| compound | space group | system | method | remark | result |
|---|---|---|---|---|---|
| KInTe2 | I4/mcm | (100) face, slab thickness = 17.1 Å | r²SCAN | - | surface energy 0.20 J/m2 |
| NiAs-type titanium arsenide | P63/mmc | (10-10) face, terminated by As over 2 Ti | r²SCAN | - | outer atoms move out from slab middle (As) 0.00 Å |
| Hf4O | R-3 | - | r²SCAN | - | electrons per atom (filled shells, Hf 5d) 2.9; band centre from the Fermi level (filled shells, Hf 5d) -1.91 eV; electrons per atom (filled shells, O 2p) 4.8; band centre from the Fermi level (filled shells, O 2p) -7.67 eV |
| ZrAgZn | P-6m2 | - | r²SCAN | - | volume 17.7 Å³/atom |
| amorphous 61Ta2O5–29.5Y2O3–9.5TiO2 (mol%) | - | - | r2SCAN+rVV10 | a learned potential made the glass; this method failed its lab check; its conductivities tend to be low | Allen-Feldman thermal conductivity at 300 K 0.720 W/(m K); thermal diffusivity at 300 K 0.318 mm²/s |
| MgRhCu2 | P4/mmm | - | HISS | - | calculated band gap 0.00 eV |
| Cs2Pb(CO3)2 | R-3m | - | HSE06 | - | calculated least direct gap 5.44 eV; calculated band gap with spin-orbit coupling 4.76 eV; calculated least direct gap with spin-orbit coupling 4.95 eV |
| 15R-silicon carbide | R3m | -0.8% uniaxial deformation along [11-20] | PBEsol | - | lowest optical phonon at the zone centre (negative if imaginary) 160.6 cm⁻¹ |
| ordered MgGeAs1.5P0.5 | C2 | - | AMSET without the carriers' screening of phonons (r2SCAN's bands fitted to HSE06's, with spin-orbit coupling) | - | share of polar phonons in the pure crystal's scattering of holes at 600 K 91 %; ratio of the best axis's peak power factor with holes at 600 K by AMSET to the worst axis's at that doping 1.2; peak power factor with holes at 600 K by AMSET along the best axis 22.5 μW/(cm K²); conductivity with 10¹⁹ holes per cm³ at 600 K by AMSET 68 S/cm; mobility with 10¹⁹ holes per cm³ at 600 K by AMSET 43 cm²/(V s) |
| Ba3SbBO3 | P63/mmc | at 600 K | r2SCAN+rVV10 | - | frequency below which heat is carried in 100 nm grains (50%) 48 cm-1; frequency below which heat is carried in 100 nm grains (90%) 132 cm-1 |
| monoclinic BiO2(100) on cubic GaP(110) | - | - | r2SCAN+rVV10 | - | work of separation 0.83 J/m²; shortest distance across 1.82 Å; interface dipole -0.65 eV |
| MnO(SeO4) | C2/c | - | r2SCAN+U | - | bulk modulus 83 GPa |